DFT results

compound & symmetry & case & method & remark & result \\
\hline
strontium silver fluoride (SrAg$_{3}$F$_{12}$) & R$\bar{3}$c, #167 & - & r²SCAN & - & net magnetic moment μ 0.06 Bohr magnetons per atom \\
rhombohedral Bi2Se3 & R-3m & interstitial Bi, in the growth that favours it most & r2SCAN+rVV10 with HSE06 band edges & further charges may be stable & formation energy with the Fermi level at midgap 0.46 eV \\
LiPb2OsO6 & P21/c & - & r²SCAN & - & theoretical band gap 0.00 eV \\
CsF(100)/TmNiSb(110) heterointerface & - & - & r2SCAN+rVV10 with HSE06 band edges & 4f levels left out & valence band lineup (CsF measured from TmNiSb) -6.29 eV; conduction band lineup (CsF measured from TmNiSb) 0.676 eV \\